At the r²SCAN level, LiScSi (P-62m, #189) shows a cell volume per atom of 17.1 Å³ per atom.
According to GGA-PBEsol, CSi3 (Fmm2, #42) has a cell volume per atom of 15.2 Å³ per atom.